Computed values

Crystal & Symmetry & Functional & Average Bader charge of Cu [e] & Average Bader charge of Ir [e] & Average Bader charge of S [e] \\
\hline
monoclinic CuIrS₂ & C2/m & DFT (r2SCAN) & 0.52 & 0.56 & -0.54 \\